A S-on-Ge antisite in delta-GeS2 was studied in DD-RSH-CAM, where its ε(-1/-2) − E_v equals 2.87 eV and its E_c − ε(-1/-2) equals 1.24 eV.

In the lab, MnSi (P213) shows a formation enthalpy of -14.48 kcal/mol (298 K). B20 MnSi was studied in r2SCAN+D3, where its formation energy per atom equals -0.40 eV per atom.

Within r2SCAN with HSE06 band edges, a Pd interstitial in CaPdP2O7 (space group Imma) (remark: further charges may be stable) is found to have a zero-phonon line energy E_ZPL for capture of an electron by the defect with charge +1 of 1.36 eV, a Franck–Condon shift for electron capture at charge +1 of 0.69 eV, a classical NMP barrier (e⁻ capture, initial charge state +1) of 0.17 eV and a luminescence band maximum for radiative capture of an electron by the defect with charge +1 of 0.67 eV.

BaPbAl4O8 (space group Ama2) was studied in DD-RSH-CAM with spin-orbit coupling, where its computed excess of the smallest direct bandgap over the fundamental bandgap at the DD-RSH-CAM level equals 0.18 eV.

TiCr2Co9 (space group P4/mmm) was studied in MACE-MPA-0 (machine-learned potential), where its formation energy per atom equals -0.06 eV per atom.

ZnC2S2O6F6 (space group R-3) was studied in r2SCAN+rVV10, where its average self-force constant of Zn equals 142 N/m, its average self-force constant of C equals 769 N/m, its average self-force constant of S equals 1241 N/m, its average self-force constant of O equals 389 N/m and its average self-force constant of F equals 282 N/m.

Within r2SCAN, Ti3Co2Ga (space group P4/mmm) is found to have a titanium 3d density of states at the Fermi energy per eV per titanium atom of 0.87, a cobalt 3d density of states at the Fermi energy per eV per cobalt atom of 0.20, a gallium 4s density of states at the Fermi energy per eV per gallium atom of 0.015 and a gallium 4p density of states at the Fermi energy per eV per gallium atom of 0.073.

Within r2SCAN, NbCoB2 (space group Pnma) is found to have a mean Bader effective charge Q_B of Nb of 1.50 e, a mean Bader effective charge Q_B of Co of -0.04 e and a mean Bader effective charge Q_B of B of -0.73 e.